r2SCAN shifted to the HSE06 gap gives KPd2O3 in R-3m a refractive index at 589 nm (across c) of 2.80 and a refractive index at 589 nm (along c) of 2.06. evGW@r2SCAN gives GaN in P42/mnm a theoretical smallest direct gap of 3.487 eV. Experimentally, GaN (hexagonal, P63mc) has a band gap of 3.4 eV. r²SCAN gives PtZnGa in Cm a formation energy of -0.5 eV/atom. HSE06 gives interstitial Zn in HgZn2S3 in Fdd2 (remark: further charges may be stable) a transition level above valence band (+2/+1) of 2.04 eV, a transition level below conduction band (+2/+1) of 0.07 eV, a transition level above valence band (+1/0) of 2.09 eV and a transition level below conduction band (+1/0) of 0.02 eV. r²SCAN gives ordered In0.5Al0.5P in P-4m2 (at T = 300 K) a median free path (heat carriers) of 300 nm, a median speed (heat carriers) of 3.1 km/s and a median lifetime (heat carriers) of 93 ps. r2SCAN+U+rVV10 gives CuMgP2O7 in P-1 a bulk modulus of 72 GPa. r²SCAN predicts that Y4Sn2Sb in I-42d has a quadrupole coupling size (Sb) of 125 MHz and a highest NQR line (Sb) of 37.5 MHz. r2SCAN + spin-orbit coupling gives electrons in CuSnSeF in P4/nmm (remark: The undoped crystal's own electrons and holes change the coefficient by 10 μV/K or more up to 10¹⁸ per cm³ at 600 K and up to 10¹⁹ at 900 K, and the second set's often at heavier doping and lower temperature too. Those values hang on the gap, and on giving electrons and holes the same relaxation time. r2SCAN usually makes a gap too narrow. HSE06 gives these bands a gap of 1.23 eV) a highest power factor over relaxation time (300 K) of 17 ×10¹⁰ W/(m K² s), a highest power factor over relaxation time (600 K) of 53 ×10¹⁰ W/(m K² s) and a highest power factor over relaxation time (900 K) of 94 ×10¹⁰ W/(m K² s). r2SCAN+rVV10 predicts that K2CaPbCl6 in P21/c has a theoretical least direct gap with spin-orbit coupling of 4.02 eV. PBEsol gives Ti3Nb2Au in P4/mmm a volume of 17 Å³/atom. r²SCAN gives Mg3Pt12Ga in P4/mmm an electrons per atom (filled shells, Pt 5d) of 9.0, a band centre from the Fermi level (filled shells, Pt 5d) of -3.35 eV, an electrons per atom (filled shells, Ga 4s) of 1.3, a band centre from the Fermi level (filled shells, Ga 4s) of -6.65 eV, an electrons per atom (filled shells, Ga 4p) of 2.2 and a band centre from the Fermi level (filled shells, Ga 4p) of -4.95 eV. r²SCAN predicts that Ti2InN in P63/mmc has a superconducting gap of 0.15 meV, a gap spread of 120 %, a London penetration depth of 70 nm, a coherence length of 330 nm, a Sommerfeld coefficient with phonon enhancement of 7.3 mJ/(K² mol of formula units) and a states of both spins at Fermi level of 0.54 per eV per atom. r2SCAN+U gives ordered Mg0.5Zn0.5MnO3 in R3 a mean electron effective mass of 3.20 m_e. AM05 gives CsBe2I5 in C2 (remark: doubtful: it includes the strain energy of another functional's geometry) a formation energy of -0.9 eV/atom. r²SCAN predicts that Cr2N in P21/c has a states at the Fermi level of 0.16 per eV per atom. r2SCAN with HSE06 band edges predicts that N_O in Ca(OH)Cl in P63mc has an emission width at 300 K (hole capture at charge -1) of 0.61 eV.